As2NbSb2Zr3 (space group #187) by DFT (PBEsol) -> atomic volume 21.1 Å3/atom
intermetallic Y2ZrIr2 (space group #71) by DFT (r2SCAN) -> colour parameter L* 78, color coordinate a* -1, yellowness (b*) 2, chroma (C*ab) 3
As5GeLa8 (space group #82) by r2SCAN+rVV10 -> EF-referenced center of mass of the occupied Ge 4p partial DOS -1.60 eV, arsenic 4s occupation number per atom 1.5, EF-referenced center of mass of the occupied As 4s partial DOS -10.61 eV, arsenic 4p occupation number per atom 3.7, EF-referenced center of mass of the occupied As 4p partial DOS -2.75 eV
intermetallic Mg3NiRu2Sn3 (space group #189) by DFT (r2SCAN) -> colour parameter L* 70, color coordinate a* 6, yellowness (b*) 2, chroma (C*ab) 6
barium titanium oxide (BaTiO3) (space group #38), (0 1 0) facet by the study of adsorption in HSE06+D4 (starting from r2SCAN's structures) -> energy change on oxygen adsorption using the HSE06 hybrid functional with Grimme's D4 dispersion 2.88 eV
AlGeO3 (space group #162), (10-10) facet, 4.2 Å film by DFT (r2SCAN) -> surface ionization potential (IP) 6.83 eV
InGa2N3 (space group Cmc21) by DFT (r2SCAN) (remark: signs depend on the cell's orientation) -> second-order nonlinear coefficient d32 2.63 pm/V, second-order nonlinear coefficient d33 -0.64 pm/V, second-order nonlinear coefficient d31 -0.50 pm/V
YbNi4Tl (space group F-43m) by DFT (r2SCAN) -> Bader partial charge averaged over Yb sites 1.36 e, Bader partial charge averaged over Ni sites -0.32 e, Bader partial charge averaged over Tl sites -0.07 e
TaFe2Pt (space group I-4m2) by DFT (r2SCAN) -> mass density 14.4 g/cm^3
sodium lithium bismuth oxide (Na3LiBi2O6) (space group #12) by DFT (r2SCAN) -> Bader partial charge averaged over Na sites 0.87 e, Bader partial charge averaged over Li sites 0.91 e, Bader partial charge averaged over Bi sites 2.11 e, Bader partial charge averaged over O sites -1.29 e
CrIr2Zn (space group P4/mmm) by DFT (r2SCAN) -> absolute value of the spin moment μS at the Cr site (SOC included) 2.35 μ_B
C8H8O3S (space group P21/c) by r2SCAN+rVV10 -> dNN(C–H) 1.08 Å, dNN(C–O) 1.22 Å, NN C–C separation 1.38 Å, dNN(O–S) 1.45 Å
Pd2Be (space group I4/mmm) by DFT (r2SCAN) -> energy width ΔE of the hyperbolic window 0.00 eV, absorptive part ε2 of the interband dielectric function averaged from 800 to 2500 nm 21
HoRh6Ge4 (space group P-6m2) by DFT (r2SCAN) -> atomic volume 15.3 Å3/atom
alpha-AgVO3 (space group C2/c) by DFT (r2SCAN) -> hole effective mass at 34° from the c* axis 1.2 m₀, mh at 34° to [100] 3.7 m₀, mh* along b 4.4 m₀
AlSb3Se6 (space group #11) by r2SCAN+rVV10 -> calculated lowest direct bandgap 0.96 eV, calculated SOC-corrected band gap 0.73 eV